DFT-PBEsol run on CdZnSe2 (R3m, rhombohedral) finished: cell volume V (hexagonal axes) = 302.8 Å³, number of formula units Z = 3
DFT-r2SCAN run on Co5RhPt6 (Immm, orthorhombic) finished: conventional cell volume (24 atoms) = 328.6 Å³
optPBE-vdW run on Pd2BiSbAs2 (P21, monoclinic) finished: unit-cell volume = 266.2 Å³, number of formula units Z = 2
HSE06+D3(BJ) run on IrClBr3 (Cc, monoclinic) finished: unit-cell volume (20 atoms) = 517.6 Å³
vdW-DF3-opt2 run on 1T'-tantalum(IV) telluride (C2/m, monoclinic) finished: unit cell volume (18 atoms) = 471.2 Å³
DFT-r2SCAN run on B2 GaRu finished: cell volume = 27.03 Å³, number of formula units Z = 1, volume per atom = 13.51 Å³
DFT-PBE run on hcp cadmium metal (P63/mmc, hexagonal) finished: unit-cell volume = 45.62 Å³, number of atoms in the cell = 2
r2SCAN+rVV10 run on LaCuTe2 (P2/m, monoclinic) finished: volume of the unit cell = 242.2 Å³, number of atoms in the cell = 8
DFT-HSE06 run on MgCdZn3Te5 (R3m, rhombohedral) finished: unit cell volume (hexagonal axes) = 934.8 Å³, number of formula units Z = 3, volume per atom = 31.16 Å³
DFT (LDA) run on Mg3Zn2S5 (I4/mmm) finished: conventional cell volume (20 atoms) = 330.6 Å³, volume per atom = 16.53 Å³
DFT-PBEsol run on Sr2Ru2NiIrAs4 (C222, orthorhombic) finished: unit cell volume (Z = 2) = 381.2 Å³
DFT-HSE06 run on PdNiCuSn (Pmmm, orthorhombic) finished: unit cell volume = 57.03 Å³, number of formula units Z = 1